Computed values

Calculations on SrIrIn<sub>2</sub> (Cmcm) with PBEsol yield a unit cell volume (16 atoms) of 375.6 Å³. Calculations on Mg<sub>2</sub>PdAl (P6<sub>3</sub>/mmc) with EAM (force field) yield a cell volume (8 atoms) of 160.5 Å³ and a volume per atom of 20.07 Å³. With HSE06, we obtain for Pd2Au2Zn (Fmmm) a volume of the conventional unit cell (20 atoms) of 313.4 Å³. With r2SCAN, we obtain for Ag<sub>3</sub>AsS<sub>3</sub>Te (R3m) a cell volume V (hexagonal axes) of 816.8 Å³ and a number of formula units Z of 3. With HSE12s, we obtain for rock-salt NpBi a unit-cell volume of 256.3 Å³, a number of formula units Z of 4 and a volume per atom of 32.04 Å³. With PET-OMat-S+D3(BJ) (machine-learned potential), we obtain for Pb<sub>2</sub>TiSnO<sub>6</sub> (I4/m) a unit-cell volume of 259.6 Å³, a number of formula units Z of 2 and a volume per atom of 12.98 Å³. With r2SCAN, we obtain for Eu<sub>2</sub>PdAuIn<sub>4</sub> (Amm2) a volume of the unit cell of 385.9 Å³ and a number of atoms in the cell of 16. With PET-OMat-S (machine-learned potential), we obtain for Co<sub>2</sub>AuCu<sub>2</sub>In (P3m1) a conventional cell volume of 83.79 Å³ and a number of formula units Z of 1.